First-principles data

Compound	Space group	Theory	Result	experiment
orthorhombic Y$_{4}$Ni$_{3}$Al	Pmm2	r2SCAN	rigidity modulus 23.7 GPa; modulus of elasticity in tension 64.2 GPa; Poisson's ratio ν 0.35; mass density 5.46 g cm⁻³; inverse volume compressibility 73.0 GPa; elastic anisotropy index Aᵁ 0.67	-
monoclinic C$_{5}$H$_{11}$KO$_{8}$S	P2$_{1}$	r2SCAN+rVV10	rigidity modulus 11.9 GPa; modulus of elasticity in tension 31.0 GPa; Poisson's ratio ν 0.30; mass density 2.02 g cm⁻³; inverse volume compressibility 25.9 GPa; elastic anisotropy index Aᵁ 1.0	-
rhombohedral Ca$_{2}$RhSi	R3m	r2SCAN+rVV10	rigidity modulus 12.2 GPa; modulus of elasticity in tension 32.9 GPa; Poisson's ratio ν 0.35; mass density 3.19 g cm⁻³; inverse volume compressibility 32.8 GPa; elastic anisotropy index Aᵁ 2.8	-
monoclinic TlZr$_{2}$S$_{4}$	P2$_{1}$/m	r2SCAN	rigidity modulus 21 GPa; modulus of elasticity in tension 53 GPa	-
orthorhombic Al$_{5}$O$_{3}$N$_{3}$	Pmm2	r2SCAN	rigidity modulus 70.6 GPa; modulus of elasticity in tension 180 GPa; Poisson's ratio ν 0.28; mass density 3.01 g cm⁻³; inverse volume compressibility 132 GPa; elastic anisotropy index Aᵁ 2.4	-
monoclinic TiCoPd	C2/m	r2SCAN	rigidity modulus 63.4 GPa; modulus of elasticity in tension 169 GPa; Poisson's ratio ν 0.33; mass density 8.50 g cm⁻³; inverse volume compressibility 168 GPa; elastic anisotropy index Aᵁ 1.1	-
tetragonal LiZnBeAlO$_{4}$	I$\bar{4}$	r2SCAN+rVV10	rigidity modulus 75 GPa; modulus of elasticity in tension 192 GPa	-
orthorhombic CsMn$_{2}$V$_{2}$O$_{7}$Cl	Pma2	r2SCAN+U	rigidity modulus 17.9 GPa; modulus of elasticity in tension 47.2 GPa; Poisson's ratio ν 0.32; mass density 3.72 g cm⁻³; inverse volume compressibility 42.4 GPa; elastic anisotropy index Aᵁ 1.6	-
triclinic Ga$_{2}$Si$_{3}$O$_{9}$	P$\bar{1}$	r2SCAN	rigidity modulus 140 GPa; modulus of elasticity in tension 355 GPa	-
C14 Laves phase KNa$_{2}$	-	r2SCAN	rigidity modulus 3 GPa; modulus of elasticity in tension 7 GPa	-
trigonal Ba$_{3}$ZrTi$_{2}$O$_{9}$	P$\bar{3}$m1	r2SCAN	rigidity modulus 111 GPa; modulus of elasticity in tension 274 GPa; Poisson's ratio ν 0.24; mass density 6.14 g cm⁻³; inverse volume compressibility 174 GPa; elastic anisotropy index Aᵁ 0.01	-
La6Pd13Cd4	Im-3m	r2SCAN	rigidity modulus 34.6 GPa; modulus of elasticity in tension 92.8 GPa; Poisson's ratio ν 0.34; mass density 9.14 g cm⁻³; inverse volume compressibility 97.7 GPa; elastic anisotropy index Aᵁ 0.55	-
monoclinic Na$_{2}$Cd(SO$_{4}$)$_{2}$·2H$_{2}$O	P2$_{1}$/c	r2SCAN	rigidity modulus 18.3 GPa; modulus of elasticity in tension 47.9 GPa; Poisson's ratio ν 0.31; mass density 3.16 g cm⁻³; inverse volume compressibility 41.6 GPa; elastic anisotropy index Aᵁ 0.65	-
rhombohedral Ti$_{2}$PS$_{2}$	R$\bar{3}$m	r2SCAN	rigidity modulus 27 GPa; modulus of elasticity in tension 66 GPa	-
orthorhombic Sc$_{5}$Co$_{2}$In$_{4}$	Pbam	r2SCAN	rigidity modulus 52.5 GPa; modulus of elasticity in tension 130 GPa; Poisson's ratio ν 0.24; mass density 6.13 g cm⁻³; inverse volume compressibility 82.4 GPa; elastic anisotropy index Aᵁ 0.16	-
orthorhombic ordered Mg$_{0.5}$Zn$_{0.5}$Se	Pmn2$_{1}$	r2SCAN+rVV10	rigidity modulus 21.5 GPa; modulus of elasticity in tension 57.4 GPa; Poisson's ratio ν 0.34; mass density 4.25 g cm⁻³; inverse volume compressibility 58.2 GPa; elastic anisotropy index Aᵁ 0.13	-
orthorhombic Ti$_{3}$CS	Cmcm	r2SCAN	rigidity modulus 109 GPa; modulus of elasticity in tension 270 GPa	-
EuTaO4	C2/c	r2SCAN	rigidity modulus 70.9 GPa; modulus of elasticity in tension 184 GPa; Poisson's ratio ν 0.29; mass density 8.64 g cm⁻³; inverse volume compressibility 147 GPa; elastic anisotropy index Aᵁ 0.27	-
tetragonal MgCdZn$_{2}$O$_{4}$	I$\bar{4}$2m	r2SCAN	rigidity modulus 35.0 GPa; modulus of elasticity in tension 96.3 GPa; Poisson's ratio ν 0.38; mass density 5.39 g cm⁻³; inverse volume compressibility 131 GPa; elastic anisotropy index Aᵁ 2.1	-
tetragonal NaFe$_{2}$Si$_{2}$	I4/mmm	r2SCAN	rigidity modulus 41 GPa; modulus of elasticity in tension 108 GPa	-
K2Cu(SeO4)2·6H2O	P21/c	r2SCAN+U+rVV10	rigidity modulus 11 GPa; modulus of elasticity in tension 28 GPa	-
L11 NiCu	R$\bar{3}$m	r2SCAN	rigidity modulus 81 GPa; modulus of elasticity in tension 213 GPa	Cu0.5Ni0.5 (alloy, Fm-3m): Young's modulus 200 GPa (film, homogeneous annealed foil, (111) texture, in-plane, microtensile test)
orthorhombic ScVO$_{3}$	Pnma	r2SCAN+U	rigidity modulus 82.3 GPa; modulus of elasticity in tension 217 GPa; Poisson's ratio ν 0.32; mass density 4.62 g cm⁻³; inverse volume compressibility 194 GPa; elastic anisotropy index Aᵁ 0.53	-
orthorhombic PdSn$_{3}$	Cmce	r2SCAN	rigidity modulus 29.8 GPa; modulus of elasticity in tension 78.6 GPa; Poisson's ratio ν 0.32; mass density 8.36 g cm⁻³; inverse volume compressibility 71.6 GPa; elastic anisotropy index Aᵁ 0.28	-